compound, symmetry, method, result
VMnF5, C2/m, r2SCAN+U, conventional cell volume (14 atoms) 190.1 Å³
Rb2CO3 (dirubidium carbonate), P21/c, DFT-r2SCAN, conventional cell volume 431.3 Å³; number of atoms in the cell 24
ScMoO3, R3c, r2SCAN+U, volume of the conventional unit cell (hexagonal axes) 357.0 Å³; number of atoms in the cell 30; volume per atom 11.90 Å³
IrAl, R-3m, DFT (LDA), "conventional cell volume (hexagonal axes, 6 atoms) 82.72 Å³"
Ba2Ca2As2O, I4/mmm, r2SCAN+rVV10, conventional cell volume (Z = 2) 372.1 Å³
Sc3HfAl4, Pmma, DFT-r2SCAN, cell volume (Z = 2) 305.0 Å³
InZn2Ti3, P4/mmm, DFT-PBEsol, volume of the conventional unit cell (6 atoms) 96.20 Å³
antifluorite dimagnesium germanide, Fm-3m, DFT-r2SCAN, unit cell volume (Z = 4) 257.8 Å³
BiEuLi, Pnma, r2SCAN+rVV10, unit cell volume (Z = 4) 324.7 Å³
BiNdO2Br2, P4/nmm, DFT-r2SCAN, volume of the unit cell 264.5 Å³; number of formula units Z 2
Sr3BaO8, Immm, r2SCAN+D3(BJ), unit cell volume 347.2 Å³; number of formula units Z 2; volume per atom 14.47 Å³
Be4Te3Se, P-4m2, DFT-r2SCAN, cell volume 169.8 Å³; number of atoms in the cell 8
AlSiP, P3m1, DFT-r2SCAN, volume of the unit cell (Z = 2) 122.8 Å³; volume per atom 20.47 Å³
Cu2LiNaO2, Immm, MACE-MPA-0 (machine-learned potential), unit cell volume 337.9 Å³; number of formula units Z 4; volume per atom 14.08 Å³
CaF2 (calcium difluoride), Fm-3m, AFQMC, volume of the conventional unit cell 162.0 Å³; number of atoms in the cell 12; volume per atom 13.50 Å³
MnP-type iron(III) phosphide, -, DFT-r2SCAN, volume of the conventional unit cell (Z = 4) 90.64 Å³
In4AuAg3Sr2, P-4m2, DFT-r2SCAN, cell volume 253.5 Å³; number of formula units Z 1
Ni5Co4Fe, Cmmm, DFT-r2SCAN, volume of the conventional unit cell 215.2 Å³; number of atoms in the cell 20
Fe2Si3, P-3m1, DFT-r2SCAN, volume of the conventional unit cell (Z = 1) 58.15 Å³
Zr5Te4, I4/m, DFT-PBE, cell volume V 457.0 Å³; number of atoms in the cell 18
CsHgBiF6, P312, AM05, volume of the unit cell 214.8 Å³; number of formula units Z 1; volume per atom 23.86 Å³
GaV2S4, Imm2, DFT-r2SCAN, unit cell volume (Z = 2) 265.2 Å³
MnNaRbF5, Pmmm, SevenNet-l3i5 (machine-learned potential), unit-cell volume (8 atoms) 143.4 Å³
Ir2HfSc, C2/m, DFT-r2SCAN, volume of the unit cell (Z = 2) 135.9 Å³; volume per atom 16.99 Å³
Cu3Pt2, I4/mmm, DFT-r2SCAN, cell volume (10 atoms) 131.0 Å³
Cu2AgLi3P2S8, C2, DFT-PBEsol, unit cell volume (32 atoms) 594.4 Å³
Sr2CuWO6, Fm-3m, DFT-PBE, cell volume V (40 atoms) 511.5 Å³
MoO3, C2/c, DFT (LDA), volume of the conventional unit cell 885.8 Å³; number of formula units Z 16
PbSnCd2As4, I-42m, BEEF-vdW, unit cell volume (16 atoms) 498.0 Å³
NiRuHfSc, F-43m, SOGGA, unit cell volume 251.5 Å³; number of formula units Z 4
Ru7Zr4Ge6, Im-3m, DFT-r2SCAN, volume of the unit cell (Z = 2) 538.9 Å³
HoMnO3 (holmium manganite), P63cm, DFT-r2SCAN, cell volume (Z = 6) 365.1 Å³